Crystal	Symmetry	Functional	Result
MgEu	Pm-3m	PET-OMat-S (machine-learned potential)	cell volume V (Z = 1) 64.02 Å³
K2SrSiO4	I-42m, tetragonal	PBEsol+D3	volume of the unit cell 256.7 Å³; number of formula units Z 2
radium calcium arsenide RaCa2As2	P-3m1, trigonal	PBEsol	unit-cell volume 165.7 Å³; number of atoms in the cell 5
cesium lead iodide CsPbI3	Cmcm, orthorhombic	r2SCAN	unit cell volume 940.3 Å³; number of atoms in the cell 20
Ga4PAs3	R3m, rhombohedral	PBE	unit cell volume (hexagonal axes) 551.7 Å³; number of formula units Z 3; volume per atom 22.99 Å³
Lu3CuO5	P31m	r2SCAN	cell volume V (27 atoms) 388.0 Å³
tantalum niobium carbide TaNb3C4	I4/mmm, tetragonal	PBEsol	cell volume V 175.9 Å³; number of formula units Z 2
Mg(ClO4)2	P2_1/c, monoclinic	r2SCAN	cell volume V (Z = 2) 282.9 Å³
Cs2Li2P2Se6	C2/m, monoclinic	r2SCAN	cell volume 753.1 Å³; number of formula units Z 2
iridium nickel silicide IrNiSi	F-43m, cubic	SevenNet-l3i5 (machine-learned potential)	unit cell volume 166.2 Å³; number of atoms in the cell 12
Hf3STe4Se	P1, triclinic	rVV10	unit cell volume (Z = 1) 266.0 Å³
Y2AsTeS2	P-4m2, tetragonal	r²SCAN+rVV10	volume of the conventional unit cell (Z = 1) 133.4 Å³; volume per atom 22.24 Å³
β′-AgZn	Pm-3m	optB88-vdW	unit-cell volume (Z = 1) 31.85 Å³; volume per atom 15.92 Å³
ScNiC2	P4/nmm	vdW-DF3-opt1	conventional cell volume 80.30 Å³; number of formula units Z 2
Pt-Au-Zn compound PtAu2Zn	I-4m2, tetragonal	HSE06	volume of the conventional unit cell (Z = 2) 128.4 Å³; volume per atom 16.05 Å³
nickel tungsten antimonide NiWSb2	P6_3/mmc, hexagonal	r2SCAN	cell volume (Z = 2) 149.8 Å³